Simulation summary

r²SCAN+U gives BaMo2O2(P2O7)2 (space group P21/c) a formation enthalpy of -2.48 eV per atom.